crystal	symmetry	system	functional	result
GaLiMgZn₂	#119	-	HSE	lowest optical phonon at the zone centre (negative if imaginary) 65.51 cm⁻¹
AlH₆K₂Li	#225	(001) biaxial strain, ε∥ = +1.6%, ε⊥ = 0	r²SCAN	lowest optical phonon at the zone centre (negative if imaginary) 146.1 cm⁻¹; mean electronic relative permittivity 3.235; long-wavelength refractive index (mean over directions) 1.798; birefringence (extraordinary less ordinary index) -0.007